## MnGa2 (P4/mmm)
r2SCAN meta-GGA results
ρ: 6.60 g/cm^3
decomposition energy (negative if stable): 19 meV atom⁻¹
cohesive energy of the solid: 3.13 eV per atom
density of states at the Fermi level: 0.50 per eV per atom

## Y2Mn2O5 (Pnma, orthorhombic)
r2SCAN+U results
ρ: 5.10 g/cm^3
decomposition energy (negative if stable): 95 meV atom⁻¹

## Ta4Co5 (I4/mmm, tetragonal)
r2SCAN meta-GGA results
ρ: 13.62 g/cm^3
decomposition energy (negative if stable): 127 meV atom⁻¹
cohesive energy of the solid: 6.22 eV per atom
density of states at the Fermi level: 0.44 per eV per atom

## MgZr2O5 (Cmcm)
r2SCAN meta-GGA results
ρ: 4.42 g/cm^3
decomposition energy (negative if stable): 56 meV atom⁻¹
cohesive energy of the solid: 6.90 eV per atom

## CdZnTe2 (I-42d, tetragonal)
r2SCAN+rVV10 results
ρ: 5.77 g/cm^3
decomposition energy (negative if stable): 4 meV atom⁻¹
cohesive energy of the solid: 2.53 eV per atom

## Cr2Ge (I4/mcm)
r2SCAN meta-GGA results
ρ: 6.72 g/cm^3
decomposition energy (negative if stable): 15 meV atom⁻¹
cohesive energy of the solid: 3.61 eV per atom
density of states at the Fermi level: 0.63 per eV per atom

## silicon aluminum oxynitride glass (Al/(Si+Al) = 0.15, N/(N+O) = 0.52)
r2SCAN+rVV10 results
remark: a learned potential made the glass
mass density: 2.86 g/cm^3

## Sr6PN2F3 (C2/m, monoclinic)
r2SCAN meta-GGA results
ρ: 4.09 g/cm^3

## Mn2Co2SiGe (P-6m2, hexagonal), m/n superlattice, m = 1, n = 1
DFT (PBEsol) results
ρ: 8.045 g/cm^3
mean NN distance: 2.341 Å
lattice parameter a: 3.971 Å
c-axis length: 4.966 Å
average distance d_avg from Ge to the 11 nearest atoms: 2.505 Å
average distance d_avg from Si to the 11 nearest atoms: 2.493 Å

## PtAgZn2 (Fm-3m, cubic)
r2SCAN meta-GGA results
ρ: 12.20 g/cm^3
mean NN distance: 2.676 Å
lattice parameter a: 6.181 Å
average of the 8 shortest interatomic distances from the Pt site: 2.676 Å

## CaRhZn3 (P4/nmm, tetragonal)
r2SCAN meta-GGA results
ρ: 5.92 g/cm^3
decomposition energy (negative if stable): 70 meV atom⁻¹
cohesive energy of the solid: 2.76 eV per atom
density of states at the Fermi level: 0.49 per eV per atom

## YMgAuO3 (P63mc, hexagonal)
r2SCAN meta-GGA results
ρ: 6.72 g/cm^3
decomposition energy (negative if stable): 81 meV atom⁻¹
cohesive energy of the solid: 5.54 eV per atom

## Y2TaAs3O (Immm, orthorhombic)
r2SCAN meta-GGA results
ρ: 6.697 g/cm^3
mean NN distance: 2.468 Å
lattice parameter a: 3.906 Å
b: 4.912 Å
c-axis length: 15.49 Å
average of the 2 shortest interatomic distances from the As site: 2.638 Å

## K2Cu3GaSe4 (C222, orthorhombic)
r2SCAN+rVV10 results
ρ: 5.05 g/cm^3
cohesive energy of the solid: 3.53 eV per atom

## YSbO4 (C2/c, monoclinic)
r2SCAN meta-GGA results
ρ: 6.12 g/cm^3
decomposition energy (negative if stable): 47 meV atom⁻¹
cohesive energy of the solid: 5.59 eV per atom

## BiGaO3 (Pcca)
r2SCAN meta-GGA results
ρ: 7.77 g/cm^3
decomposition energy (negative if stable): 16 meV atom⁻¹
cohesive energy of the solid: 4.38 eV per atom

## silicon zirconium oxynitride glass (Zr/(Si+Zr) = 0.24, N/(N+O) = 0.25)
r2SCAN+rVV10 results
remark: a learned potential made the glass
mass density: 3.17 g/cm^3

## pyrochlore cadmium pyroniobate
r2SCAN meta-GGA results
ρ: 6.19 g/cm^3
decomposition energy (negative if stable): 12 meV atom⁻¹
cohesive energy of the solid: 5.50 eV per atom
experimental value: density 6.2 g/cm³ (cubic)

## PdAu2 (Cmcm)
r2SCAN meta-GGA results
ρ: 16.64 g/cm^3
mean NN distance: 2.845 Å
lattice parameter a: 4.044 Å
b: 12.14 Å
c-axis length: 4.069 Å

## Al2SnO5 (Cm, monoclinic)
r2SCAN meta-GGA results
ρ: 4.32 g/cm^3
cohesive energy of the solid: 5.73 eV per atom

## MgZrPd2 (I-4m2)
r2SCAN meta-GGA results
ρ: 7.760 g/cm^3
mean NN distance: 2.818 Å
lattice parameter a: 6.546 Å
c-axis length: 13.12 Å

## Li5Mn7O16 (R3)
r2SCAN+U results
ρ: 4.14 g/cm^3
decomposition energy (negative if stable): -4 meV atom⁻¹

## WTe2S2O15 (P-1, triclinic)
r2SCAN+D4 results
ρ: 4.93 g/cm^3

## ZrCo3B (Pm-3m, cubic)
r2SCAN meta-GGA results
ρ: 8.185 g/cm^3
mean NN distance: 2.078 Å
lattice parameter a: 3.839 Å
average of the 2 shortest interatomic distances from the Co site: 1.919 Å

## Ni2TiSb (Fm-3m, cubic)
r2SCAN meta-GGA results
ρ: 8.51 g/cm^3
decomposition energy (negative if stable): 197 meV atom⁻¹
cohesive energy of the solid: 4.49 eV per atom
density of states at the Fermi level: 0.46 per eV per atom

## Zn2WO5 (C2, monoclinic)
r2SCAN meta-GGA results
ρ: 7.25 g/cm^3
decomposition energy (negative if stable): 37 meV atom⁻¹
cohesive energy of the solid: 5.12 eV per atom

## Li2SrCr2Se5 (P3)
r2SCAN meta-GGA results
ρ: 4.64 g/cm^3
decomposition energy (negative if stable): 62 meV atom⁻¹
cohesive energy of the solid: 3.76 eV per atom

## Ge0.36Te0.28S0.36 glass
r2SCAN+rVV10 results
remark: a learned potential made the glass
mass density: 4.113 g/cm^3
E: 22.455 GPa
average coordination number: 2.717
mean bond distance: 2.426 Å
energy of formation: -0.127 eV per atom

## Mn5S8 (F-43m, cubic)
r2SCAN+rVV10 results
ρ: 3.66 g/cm^3
decomposition energy (negative if stable): 28 meV atom⁻¹
cohesive energy of the solid: 4.09 eV per atom
density of states at the Fermi level: 0.29 per eV per atom

## Si0.61B0.26Zr0.13O1.87 glass
r2SCAN+rVV10 results
remark: a learned potential made the glass
mass density: 2.479 g/cm^3
E: 51.713 GPa
mean cationic coordination number ⟨CN⟩: 3.856
mean bond distance: 1.635 Å
energy of formation: -2.928 eV per atom

## Mg6AgGa5 (Cmmm, orthorhombic)
r2SCAN meta-GGA results
ρ: 4.55 g/cm^3
decomposition energy (negative if stable): 46 meV atom⁻¹
cohesive energy of the solid: 2.41 eV per atom
density of states at the Fermi level: 0.29 per eV per atom

## β-NaFeO2-type lithium thiogallate
r2SCAN meta-GGA results
ρ: 2.91 g/cm^3
decomposition energy (negative if stable): -103 meV atom⁻¹
cohesive energy of the solid: 3.77 eV per atom
experimental value: density 2.94 g/cm³ (calculated X-ray density)